Calculated properties

HSE predicts that YbTlF$_{3}$ in No. 221 (remark: doubtful: two programs disagree under PBEsol) has a unit-cell volume (Z = 1) of 85.45 Å³. PET-OMAD-S (machine-learned potential) predicts that AgLiS in F-43m has a unit-cell volume (Z = 4) of 204.4 Å³. GGA-PBEsol gives Co$_{4}$AlTa in No. 216 a unit-cell volume (Z = 4) of 281.3 Å³. GGA-PBEsol predicts that Hf$_{2}$ZrC$_{3}$ in No. 164 has a unit-cell volume (Z = 1) of 74.30 Å³ and a volume per atom of 12.38 Å³. PET-OMAD-S (machine-learned potential) gives Cu$_{3}$Sc$_{3}$SiGe$_{2}$ in No. 189 a unit-cell volume of 139.1 Å³ and a number of atoms in the cell of 9. r²SCAN predicts that ZrIn$_{16}$Pb$_{7}$O$_{40}$ in No. 42 has a unit-cell volume (Z = 4) of 3812 Å³. r²SCAN predicts that Ce$_{6}$Si$_{4}$S$_{17}$ in No. 2 has a unit-cell volume (54 atoms) of 1287 Å³. r²SCAN gives cubic FeVSb a unit-cell volume (Z = 4) of 200.9 Å³. PET-OMat-S (machine-learned potential) predicts that KNaH$_{2}$S$_{2}$ in No. 49 (remark: doubtful: it relaxed to a cell whose proportions differ from the given one's by over 8%) has a unit-cell volume (12 atoms) of 310.7 Å³. GGA-PBEsol gives Rh$_{3}$Nb$_{2}$Mn in No. 123 (remark: not the ground state) a unit-cell volume (6 atoms) of 87.99 Å³. SevenNet-0 (machine-learned potential) gives tetragonal zirconia a unit-cell volume (Z = 2) of 70.51 Å³. GGA-PBEsol predicts that CdHgSeTe in No. 115 has a unit-cell volume of 251.4 Å³ and a number of formula units Z of 2.